We ran Quantum ESPRESSO (PBE, charged gate) on F–Si5–H with 1.6×10¹³ excess electrons per cm² under a strain of +1.5% and found that its electric-field-induced change in Eg is 14 meV. We ran PET-MAD-S 1.6+D3(BJ) (machine-learned potential) on B2NP (space group Amm2) ([100] axis strained uniaxially by -4.5%) and found that its atomic volume is 10.2 Å³/atom. When Sr2Ru2O7 (strontium ruthenium oxide) (space group Fd-3m) is calculated with r2SCAN, the largest atom-resolved magnetic moment is 1.39 μ_B, the magnetisation μ0M is 0.00 T, the absolute DOS spin polarization at EF is 0.0 % and the energy by which FM order is favored over the best competing order is -91 meV per magnetic atom. We ran r2SCAN on TaCo3B2 (tantalum cobalt boride) (space group P6/mmm) and found that its volumetric mass density is 10.88 g/cm3, its cohesive energy Ec is 6.08 eV per atom and its electronic density of states at the Fermi level N(EF) is 0.44 per eV per atom. When MgBeCl4 (magnesium beryllium chloride) (space group I-4) is calculated with r2SCAN+rVV10, the calculated bandgap is 6.34 eV. Experimentally, GeO2 (P42/mnm) has a band gap of 4.68 eV (rutile). When tetragonal germanium oxide is calculated with GW (G0W0 from PBE), the calculated min. direct gap is 3.631 eV. When RbTaSe3 (space group Cmc21) is calculated with HSEsol, the atomic volume is 28.4 Å³/atom. We ran HSE06 on Sr3AlN3 (strontium aluminum nitride) (space group P6_3/m) and found that its calculated smallest valence-to-conduction band separation at the same k-point is 1.45 eV, its volumetric mass density is 4.12 g/cm3 and its energy relative to competing phases is 63 meV/atom. We ran r2SCAN+U on Cs2NiPdF6 (cesium nickel palladium fluoride) (space group R3m) and found that its atomic volume is 16.9 Å³/atom. We ran PBEsol on T2-MgAl2C2 (space group P-3m1) (at p = 4 GPa) and found that its wavenumber of the lowest-lying optical phonon at the Brillouin zone centre (negative if imaginary) is 238.9 cm-1, its orientation-averaged phonon thermal conductivity at 300 K is 21.17 W/(m·K), its lattice thermal conductivity perpendicular to the c axis at 300 K is 23.14 W/(m·K), its lattice thermal conductivity κL along c at 300 K is 17.23 W/(m·K) and its orientation-averaged phonon thermal conductivity at 300 K for isotopically pure material is 21.84 W/(m·K). When smithsonite (ZnCO3) (space group R-3c) (-3% biaxial strain in the (10-10) plane) is calculated with PBE, the calculated min. direct gap is 4.615 eV. We ran r2SCAN on SrOs2O7 (strontium osmium oxide) (space group I4/mmm) and found that its largest atom-resolved magnetic moment is 0.45 μ_B, its magnetisation μ0M is 0.00 T, its absolute DOS spin polarization at EF is 0.0 % and its energy by which FM order is favored over the best competing order is -10 meV per magnetic atom. When ordered BaTe0.75S0.25 (space group Pm-3m) is calculated with PBEsol, the volumetric mass density is 5.054 g/cm3, the mean distance to the closest neighbouring atom is 3.408 Å, the unit cell dimension a is 6.817 Å, the average nearest-neighbor distance around S (CN = 6) is 3.408 Å and the average nearest-neighbor distance around Te (CN = 6) is 3.408 Å. When Hf2Nb3 intermetallic (space group R-3m) is calculated with PBE, the formation energy is 0.09 eV per atom. When calcium hexafluorotitanate (space group Fm-3m) is calculated with r2SCAN+U, the volumetric mass density is 2.39 g/cm3 and the energy relative to competing phases is -54 meV/atom. We ran r2SCAN+rVV10 on NbSb2 (space group C2/m) (remark: doubtful: it includes the strain energy of another functional's geometry) and found that its formation energy is -0.33 eV per atom. When KZnAs (potassium zinc arsenide) (space group P-6m2) is calculated with r2SCAN, the calculated smallest valence-to-conduction band separation at the same k-point is 0.83 eV. We ran PBE on layered LiRhO2 and found that its atomic volume is 9.8 Å³/atom. We ran r2SCAN on Y4Co2Cu3 intermetallic (space group P2/m) and found that its volumetric mass density is 6.26 g/cm3, its cohesive energy Ec is 4.27 eV per atom and its electronic density of states at the Fermi level N(EF) is 0.73 per eV per atom. We ran r2SCAN on LuTi2Se4 (space group C2/m) and found that its formation energy is -1.56 eV per atom. We ran r2SCAN on Tl3AlTe3 (thallium aluminum telluride) (space group P-1) and found that its atomic volume is 35.3 Å³/atom. We ran PBE on Al3SbAs2 (space group P3m1) ((0001)-plane biaxial strain: -4.5%, cell clamped out of plane) (remark: doubtful: the gap is so narrow that the bands may be inverted) and found that its CBM effective mass is 0.31 m_e. We ran PET-OMAD-S (machine-learned potential) on TaMo2 intermetallic (space group I4/mmm) (using the WMo2 cell parameters) and found that its incompressibility is 269 GPa. We ran r2SCAN on germanium diphosphide (space group Pmc2_1) and found that its formation energy is -0.01 eV per atom. When YTc2Si2 (yttrium technetium silicide) (space group I4/mmm) is calculated with r2SCAN (remark: the magnetic order is undecided), the magnetic moment per atom is 0.10 Bohr magnetons per atom. When ScPdAu3 intermetallic (space group Cm) is calculated with r2SCAN, the volumetric mass density is 14.31 g/cm3, the energy relative to competing phases is 8 meV/atom, the cohesive energy Ec is 4.31 eV per atom and the electronic density of states at the Fermi level N(EF) is 0.42 per eV per atom. We ran r2SCAN+D3(BJ)-ATM on a two-dimensional crystal of β-indium monoselenide (3-layer slab) and found that its energy of cleavage is 0.22 J m⁻². We ran r2SCAN on Mg3Pd4Tl intermetallic (space group Im-3m) and found that its volumetric mass density is 8.85 g/cm3, its energy relative to competing phases is 12 meV/atom, its cohesive energy Ec is 3.54 eV per atom and its electronic density of states at the Fermi level N(EF) is 0.36 per eV per atom. When Cs2As3 (space group Fmmm) is calculated with an independent-particle absorption spectrum (r2SCAN+rVV10, shifted to HSE06's gap), the refractive-index anisotropy at 589 nm is 0.956 and the calculated absorption onset offset E_onset − Eg is 0.41 eV. When CsTl3Br4 (cesium thallium bromide) (space group R-3m) is calculated with r2SCAN+rVV10, the formation energy is -1.22 eV per atom. When LaNbN2I2 (space group I4mm) is calculated with r2SCAN+rVV10, the atomic volume is 25.5 Å³/atom. When Cu2FeGeTe4 (space group I-42m) is calculated with r2SCAN, the atomic volume is 27.0 Å³/atom.